r2SCAN run on Au2ZnO4 (I41/amd) finished: strongest IR peak position = 575 cm-1, integrated intensity of the strongest infrared absorption band = 2221 km/mol, ΣI_IR = 3257 km/mol, maximum polar-mode LO frequency ωLO = 702 cm-1
r2SCAN run on Cu5Pd5B2 (F-43m) (remark: metallic, and in good metals electrons carry most of the heat) finished: K/G = 3.12, speed of longitudinal sound waves = 5.20 km s⁻¹, speed of sound (transverse waves) = 2.46 km s⁻¹, average sound speed v_avg = 2.77 km s⁻¹, Debye temperature (ΘD) = 359 K, minimum lattice thermal conductivity κ_min = 1.1 W m-1 K-1
r2SCAN run on Mg4RhPd (P4/mmm) finished: electric field gradient (EFG) Vzz at rhodium nuclei = 2.90 ×10²¹ V/m², asymmetry parameter η of the Rh EFG tensor = 0.00, electric field gradient (EFG) Vzz at palladium nuclei = 0.35 ×10²¹ V/m², asymmetry parameter η of the Pd EFG tensor = 0.00, abs(CQ) for Pd = 5.61 MHz, position of the highest-frequency peak in the palladium NQR spectrum = 1.68 MHz
r2SCAN+rVV10 run on Sn2InSb3 (I4/mmm) finished: ωp = 7.34 eV, rms electron group velocity at EF = 10.7 ×10⁵ m/s, ρλ = 10.8 ×10⁻¹⁶ Ω m², lowest Drude plasma frequency = 7.19 eV, maximum plasma energy ħω_p = 7.41 eV, ρλ product along the best axis = 10.3 ×10⁻¹⁶ Ω m²
r2SCAN run on NaAs (P21/c) finished: maximum polar-mode LO frequency ωLO = 233 cm-1
PBEsol run on Al3Ga2P4As (Imm2) finished: lowest zone-center optical phonon frequency (negative if imaginary) = 74.45 cm-1
r2SCAN+U run on cobalt(II) metavanadate (C2/c) finished: bandgap pressure coefficient αP = -25.7 meV/GPa, calculated volume deformation potential of the band gap aV = 1.70 eV, calculated hydrostatic deformation potential of the lowest direct gap (dE/d ln V) = 1.68 eV, volume scaling exponent of the magnetic moment = -0.03, incompressibility K = 66.0 GPa
r2SCAN run on Ga4Ru2Sc3 (C2/m) finished: DOS at the Fermi level = 0.32 per eV per atom
r2SCAN+rVV10 run on MgSb2 (I4122) finished: volume per atom = 30.7 A^3/atom
PBEsol+D3 run on Mg5CaP4 (P-3m1), biaxially strained by +2.4% in the (0001) plane finished: calculated electronic band gap = 0.85 eV
r2SCAN+U run on VSiO3 (C2/c), at 600 K finished: median mean free path of heat-carrying phonons = 31 nm, median speed of heat-carrying phonons = 4.1 km s⁻¹, τ_median of heat-conducting phonons = 6.7 ps
r2SCAN run on Sc5ZnGa4 (P4/mmm) finished: volume per atom = 18.6 A^3/atom
r2SCAN run on AgNi4Hf (F-43m) finished: interband part of Im ε(ω) at a photon energy of 0.5 eV = 56, interband part of Im ε(ω) at a photon energy of 0.75 eV = 90, interband part of Im ε(ω) at a photon energy of 1 eV = 49, interband part of Im ε(ω) at a photon energy of 1.25 eV = 42, interband part of Im ε(ω) at a photon energy of 1.5 eV = 37, interband part of Im ε(ω) at a photon energy of 2 eV = 20
r2SCAN run on MnCr5Nb6 (Immm) finished: electric field gradient (EFG) Vzz at manganese nuclei = 0.06 ×10²¹ V/m², asymmetry parameter η of the Mn EFG tensor = 0.85, abs(CQ) for Mn = 0.490 MHz, position of the highest-frequency peak in the manganese NQR spectrum = 0.133 MHz
r2SCAN+U run on Fe2LaBa2O7 (I4/mmm) finished: E_form = -2.60 eV per atom
PBEsol + spin-orbit coupling run on Zn4MnHf5 (P4/mmm) finished: phonon energy at which the cumulative resistivity at 77 K reaches 50% of its total = 12 meV
r2SCAN+U+rVV10 shifted to the HSE06 gap run on SrMnSnBr6 (P-31c) finished: refractive index extrapolated to infinite wavelength = 2.05, ε_inf = 4.19, index of refraction at 589 nm = 2.15, long-wavelength Δn = 0.034, Δn at 589 nm = 0.036, Abbe number (νd) = 14
r2SCAN+rVV10 run on CrAu5 (Pmmm) finished: E_form = -0.05 eV per atom
r2SCAN run on AlFeCo2 (Fm-3m), temperature: 600 K finished: wavenumber below which vibrational modes carry 50% of the heat current = 156 cm-1, wavenumber below which vibrational modes carry 90% of the heat current = 230 cm-1
HSE06 run on MnBiAg2S4 (Pmn21) finished: calculated electronic band gap = 0.00 eV
r2SCAN+rVV10 run on SbSe2 (Cmcm) finished: interband part of Im ε(ω) at a photon energy of 0.5 eV = 11, interband part of Im ε(ω) at a photon energy of 0.75 eV = 33, interband part of Im ε(ω) at a photon energy of 1 eV = 58, interband part of Im ε(ω) at a photon energy of 1.25 eV = 26, interband part of Im ε(ω) at a photon energy of 1.5 eV = 19, interband part of Im ε(ω) at a photon energy of 2 eV = 19
r2SCAN+rVV10 run on Sc4S3 (R-3m) finished: lowest zone-center optical phonon frequency (negative if imaginary) = 97.15 cm-1
r2SCAN run on Mn7Pd9 (I4/mmm) finished: phonon cutoff frequency = 235 cm-1, mean phonon frequency = 156 cm-1, Debye temperature from the mean phonon frequency = 299 K, maximum phonon gap width Δω_max = 0 cm-1, vibrational zero-point energy = 29.0 meV atom⁻¹, specific heat at constant volume at 298 K = 0.283 J/(g K)
r2SCAN run on MnCr2Ti (F-43m) finished: magnetic polarization J = 0.18 T, Fermi-level spin polarization = -84 %
r2SCAN run on In5RhLa (P4/mmm) finished: phonon energy at which the cumulative resistivity at 77 K reaches 50% of its total = 10 meV
r2SCAN+rVV10 run on Nb4CuSe8 (C2/m) finished: energy cost of the most favourable interchange of two atoms of different species = 2.11 eV
HISS run on RuGe (P6/mmm), on the lattice of FeGe finished: lowest zone-center optical phonon frequency (negative if imaginary) = -28.07 cm-1
PBEsol run on TaSeS (R3m), 1/1 superlattice finished: electronic density of states near the Fermi level (within about 0.4 eV) = 0.644 states/eV per atom
r2SCAN run on PtZn contact to Si(110) finished: specific interface energy γi = 0.15 J/m2
r2SCAN+rVV10 run on cubic In2O3(100) on a rhombohedral BaNiF6(10-10) substrate finished: shortest distance across the interface = 2.13 Å
HSE06+BSE run on lead metastannate (C2/m) finished: binding energy of the lowest zero-momentum exciton = 0.419 eV, refractive index at λ = 589 nm from the Bethe–Salpeter equation = 2.476
r2SCAN run on IrSnAlO6 (P-31c) finished: average atomic basin volume of aluminum from Bader analysis = 3.1 Å3, average atomic basin volume of tin from Bader analysis = 10.2 Å3, average atomic basin volume of iridium from Bader analysis = 11.2 Å3, average atomic basin volume of oxygen from Bader analysis = 11.6 Å3